First-principles data

We ran HSE06 on pseudocubic P4Si3 (space group P-43m, #215) and found that its computed minimum direct band gap is 1.09 eV and its computed band gap including spin-orbit coupling is 1.00 eV.

We ran HSE06 on YGeF7 (space group P21) and found that its computed minimum direct band gap is 8.60 eV and its computed band gap including spin-orbit coupling is 8.60 eV.